Calculated properties

crystal  method  remark  minimum thermal conductivity κ_min at 300 K from the Cahill model [W/mK]  Cahill–Pohl κ_min(T → ∞) [W/mK]  longitudinal wave velocity [km/s]  transverse sound velocity [km/s]
amorphous 35.1Ta2O5–37.8SiO2–27HfO2 (mol%)  r2SCAN+rVV10  a learned potential made the glass  0.78  0.84  4.12  2.31
amorphous Y54Hf46 oxide  r2SCAN+rVV10  a learned potential made the glass  0.91  1.0  5.02  2.64
amorphous 78SiO2–22Al2O3 (mol%)  r2SCAN+rVV10  a learned potential made the glass  1.1  1.3  6.25  3.67
amorphous 64.9Ta2O5–15.3Ga2O3–19.8HfO2 (mol%)  r2SCAN+rVV10  a learned potential made the glass  0.77  0.83  4.05  2.22
amorphous 51.5Nb2O5–48.5TiO2 (mol%)  r2SCAN+rVV10  a learned potential made the glass  0.92  1.0  5.04  2.78
amorphous Hf50Si29La21 oxide  r2SCAN+rVV10  a learned potential made the glass  0.87  0.96  4.69  2.51
amorphous Si81Zr19 oxide  r2SCAN+rVV10  a learned potential made the glass  0.94  1.0  5.24  2.99
amorphous 43.9La2O3–56.1HfO2 (mol%)  r2SCAN+rVV10  a learned potential made the glass  0.75  0.82  4.49  2.27
a-Ge40Se39S21  r2SCAN+rVV10  a learned potential made the glass; its conductivities tend to be high  0.34  0.35  2.68  1.50
a-Ge30Te43Se27  r2SCAN+rVV10  a learned potential made the glass; its conductivities tend to be high  0.25  0.25  2.22  1.23
amorphous 74SiO2–15.6Al2O3–10.4TiO2 (mol%)  r2SCAN+rVV10  a learned potential made the glass  1.0  1.2  5.74  3.34
amorphous 96.4ZrO2–3.6Y2O3 (mol%)  r2SCAN+rVV10  a learned potential made the glass  1.1  1.3  6.00  3.18
a-Sb33Ge17S50  r2SCAN+rVV10  a learned potential made the glass; its conductivities tend to be high  0.34  0.35  2.67  1.52
a-Ge20As30Se50  r2SCAN+rVV10  a learned potential made the glass; its conductivities tend to be high  0.29  0.29  2.35  1.30
amorphous 44.9ZnO–28.9SnO2–19.3GeO2–7Al2O3 (mol%)  r2SCAN+rVV10  a learned potential made the glass  1.0  1.1  5.34  2.74
amorphous Si62Na20Li18 oxide  r2SCAN+rVV10  a learned potential made the glass  1.0  1.1  5.33  3.16